Computed values

Within DFT (r2SCAN), orthorhombic ZnLa2BaO5 (No. 62) is found to have a volume of the conventional unit cell of 568.4 Å³ and a number of atoms in the cell of 36.
Within r2SCAN+SOC, CaAg2Ga3 (P6/mmm) is found to have a volume of the conventional unit cell of 114.8 Å³ and a number of formula units Z of 1.